Computed values

* V3WFe2 (space group Cmmm): r²SCAN + SOC spin magnetization 0.22 T
* TiNi12Al3 (space group No. 123): r²SCAN + SOC spin magnetization 0.17 T